{"formula": "CaTa6C3S6", "sg": "C2/m", "xc": "r²SCAN", "bulk modulus [GPa]": 97}
{"formula": "Sm₃NiAlS₇", "sg": "P6₃", "xc": "r²SCAN", "bulk modulus [GPa]": 66}
{"formula": "double perovskite Ba₂ErRuO₆", "xc": "r²SCAN", "bulk modulus [GPa]": 154}
{"formula": "Th₃Ni₃Sn₄", "sg": "I4̄3d", "xc": "r²SCAN", "bulk modulus [GPa]": 101}